DFT results

Cs6Cd6Te11 (space group P1), gap: HSE06, wavelength: 589, thickness: 500 / r²SCAN+rVV10 with independent particles and HSE06's gap, where absorption reaches 1 per μm / threshold energy hν for an absorption coefficient of 1 per micron 1.31 eV